MgAl$_2$Se$_4$ [Pm]
functional: diffusion Monte Carlo on cohesion (with LDA's fixed nodes, against r²SCAN+rVV10)
ΔE$_{coh}$ (DMC − DFT): -0.16 eV atom⁻¹

C21H16O2S [P1]
functional: r²SCAN+rVV10
theoretical band gap: 3.18 eV

Li$_3$FeH$_7$ [Cm]
functional: r2SCAN
energy above the ground-state hull: 44 meV/atom
energy of cohesion: 2.60 eV atom⁻¹
mass density: 1.86 g cm⁻³

Zn3GaRhO6 [R3m]
functional: r2SCAN
remark: signs depend on the cell's orientation
nonlinear optical coefficient d$_{31}$: 2.65 pm/V
nonlinear optical coefficient d$_{22}$: 0.60 pm/V
nonlinear optical coefficient d$_{33}$: -0.01 pm/V